Simulation summary

HfGeSe₆ (C2/m); r2SCAN+rVV10; conventional cell volume: 791.7 Å³; number of atoms in the cell: 32
Ta₄AlC₂As (P6̄m2); r²SCAN; conventional cell volume: 114.3 Å³; number of formula units Z: 1; volume per atom: 14.29 Å³
Pd3S2 (R32); r²SCAN; unit cell volume (hexagonal axes): 257.6 Å³; number of atoms in the cell: 15
LiAuI4 (P21/c); r2SCAN+rVV10; cell volume V (12 atoms): 398.5 Å³
HfVCAs (P3̄m1); r²SCAN; volume of the unit cell (8 atoms): 109.6 Å³
SrZnIn₂Pb (I4mm); PET-OMat-S (machine-learned potential); unit-cell volume: 286.6 Å³; number of atoms in the cell: 10
TaCrCN (P3m1); PBEsol; cell volume V (4 atoms): 38.36 Å³
Co₃CuNi (Cm); HSE12s; cell volume V (10 atoms): 127.2 Å³; volume per atom: 12.72 Å³
Y₃RuZn₂ (P4/mmm); vdW-DF3-opt2; unit-cell volume: 126.7 Å³; number of atoms in the cell: 6
CuAuZnSnSe₄ (I4̄); r²SCAN; conventional cell volume (16 atoms): 391.7 Å³
ScSiS₃ (R3̄); r²SCAN; volume of the conventional unit cell (hexagonal axes, 30 atoms): 664.2 Å³
PbTe₂ (I4/mcm); r²SCAN; unit-cell volume: 405.6 Å³; number of atoms in the cell: 12
ScZrPSe (R3m); PET-OMat-S (machine-learned potential); cell volume V (hexagonal axes): 237.6 Å³; number of formula units Z: 3
Ta₈Mo₄AsSe₂₃ (Cm); r2SCAN+rVV10; unit cell volume: 1551 Å³; number of formula units Z: 2; volume per atom: 21.54 Å³
Pt₂Si (I4/mmm); PBEsol; unit cell volume: 91.74 Å³; number of formula units Z: 2
Sr₂La₂Fe₄O₁₁ (Amm2); r²SCAN; volume of the conventional unit cell (38 atoms): 477.7 Å³
CoAl₅ (P3̄m1); r²SCAN; conventional cell volume: 87.88 Å³; number of atoms in the cell: 6
Ba2AuCuP2 (P-6m2); r2SCAN+rVV10; volume of the conventional unit cell: 145.7 Å³; number of atoms in the cell: 6
NaAlSe₂ (I4̄2d); r²SCAN; unit cell volume (16 atoms): 418.7 Å³
BaLa₂H₆ (I4/mmm); r²SCAN; cell volume V: 299.9 Å³; number of formula units Z: 2
TaPbP (P4/nmm); rev-vdW-DF2; unit-cell volume: 122.8 Å³; number of formula units Z: 2; volume per atom: 20.47 Å³
HfSn2S4Se2 (C2/m); PET-OMat-S+D3(BJ) (machine-learned potential); cell volume V: 422.5 Å³; number of formula units Z: 2; volume per atom: 23.47 Å³
Ti₂Au₂C (R3̄m); vdW-DF-cx; unit cell volume (hexagonal axes, 15 atoms): 218.1 Å³
BiSbTe3 (R3m); PBE+D3(BJ); unit-cell volume (hexagonal axes): 487.8 Å³; number of atoms in the cell: 15